DFT results

Compound; Space group; Case; Theory; Longitudinal modulus, as AMSET was given it [GPa]
tetragonal ordered Cd₀.₅Zn₀.₅Sb₂; P4₁, tetragonal; temperature: 600, bands: hse06, carriers: electrons, doping: 19; strained cells' stresses (r²SCAN); 68